First-principles data

Within HSE06 hybrid DFT, Si on N's site next to Si on N's site in β-Si3N4 (P63/m) (remark: Si_N–Si_N(-4) may not be converged; some electrons of Si_N–Si_N(-4) may be the host's own) is found to have a transition level (2-/4-) above Ev of 5.47 eV and a transition level (2-/4-) below Ec of 0.30 eV.
C on O's site next to N on O's site in α-quartz SiO2 (P3221) was studied in r2SCAN meta-GGA (remark: C_O–N_O(-1) has rearranged away from the named sites; C_O–N_O(-1) may not be converged), where its acceptor level (0/-) above Ev equals 4.45 eV.
Within HSE06 hybrid DFT, In on Si's site next to Pt on Si's site in diamond cubic Si (Fd-3m) is found to have a donor level (+/0) above Ev of 0.42 eV, a donor level (+/0) below Ec of 0.73 eV, an acceptor level (0/-) above Ev of 0.71 eV and an acceptor level (0/-) below Ec of 0.43 eV.
Within r2SCAN meta-GGA, a niobium–fluorine defect pair (Nb_Mo–F_S) in 2H-MoS2 is found to have an acceptor level (0/-) above Ev of 0.91 eV.